Simulation summary

r²SCAN+SOC run on TaV3O8 [R-3] (remark: another spin order may be lower) finished: total magnetic moment = 4.00 μB per formula unit
vdW-DF-cx run on AsClMn2 [P4mm, no. 99] (remark: doubtful: it relaxed to a cell whose proportions differ from the given one's by over 8%) finished: net moment per formula unit = 0.00 μB
r²SCAN+rVV10 run on Cu2GeSeTe2 [Cmc21, no. 36] finished: net magnetic moment = 0.00 μB per formula unit
r2SCAN run on NiBeAs [F-43m] finished: total magnetic moment = 0.00 μB/formula unit
r2SCAN run on IrLaRu3Sn6Te6 [R3, no. 146] finished: net magnetisation per formula unit = 0.00 μ_B
r²SCAN+rVV10 run on PdGeSb2S6 [C2] finished: total spin moment = 0.00 μB per formula unit
r2SCAN run on LiIrTe2 [R-3m] finished: total spin moment = 0.00 μB per formula unit
PBEsol+SOC run on CaGd2InS [P4/mmm, no. 123] (remark: not the ground state) finished: net magnetic moment = 14.12 μB per formula unit
r²SCAN+U run on AlMoO3 [P21/m, no. 11] finished: total magnetic moment = 0.00 μB per formula unit
HISS run on BiU [Fm-3m, no. 225] (remark: another spin order may be lower) finished: total spin moment per formula unit = 3.00 μB
r²SCAN+U+rVV10 run on F4KMn [P-1, no. 2] (remark: the magnetic order is undecided) finished: magnetic moment = 4.00 μB/formula unit
r2SCAN run on NNbO3Ti [P21/c, no. 14] finished: total spin moment per formula unit = 0.00 μB